{"compound": "SnLa2CaO6", "space_group": "R-3", "method": "r2SCAN", "hole mass (harmonic mean over directions) [m_e]": 1.325}
{"compound": "InCa4Ge4", "space_group": "C2/c", "method": "r2SCAN", "states at the Fermi level [per eV per atom]": 0.24}
{"compound": "cubic TiRe (100)/orthorhombic AuSn4 (010) interface", "method": "r2SCAN+rVV10", "work of separation [J/m²]": 3.45, "shortest distance across [Å]": 2.75, "contact potential [eV]": 0.498}
{"compound": "SiPN3", "space_group": "P2_1", "method": "G₀W₀@r2SCAN", "calculated least direct gap by G0W0 with spin-orbit coupling [eV]": 6.84, "calculated excess of the least direct gap over the band gap by G0W0 with spin-orbit coupling [eV]": 0.11}
{"compound": "Ti2ZrN4", "space_group": "Cmcm", "system": "p-type carriers", "method": "r2SCAN + SOC", "remark": "The undoped crystal's own electrons and holes change the coefficient by 10 μV/K or more up to 10²¹ per cm³ at 300 K, up to 10²¹ at 600 K and up to 10²¹ at 900 K, and the second set's often at heavier doping and lower temperature too. Those values hang on the overlap, and on giving electrons and holes the same relaxation time. r2SCAN can close a real gap. HSE06 gives these bands no gap", "Seebeck coefficient at 900 K (doping 1e+18 per cm³) [μV/K]": 5, "Seebeck coefficient at 900 K (doping 1e+19 per cm³) [μV/K]": 5, "Seebeck coefficient at 900 K (doping 1e+20 per cm³) [μV/K]": 9, "Seebeck coefficient at 900 K (doping 1e+21 per cm³) [μV/K]": 43}
{"compound": "Y2PaTc2", "space_group": "C2/c", "method": "isotropic Eliashberg theory in r2SCAN", "superconducting temperature by isotropic Eliashberg theory in r2SCAN [K]": 0.9}
{"compound": "HgLi4Cl6", "space_group": "Cm", "method": "r2SCAN+rVV10", "energy above hull [meV/atom]": 40, "cohesive energy [eV/atom]": 3.11, "density [g/cm³]": 3.45, "formation energy with spin-orbit coupling [eV/atom]": -1.733}
{"compound": "PtMoV2", "space_group": "P4/mmm", "method": "r2SCAN", "quadrupole coupling size (Mo) [MHz]": 2.43, "highest NQR line (Mo) [MHz]": 0.730}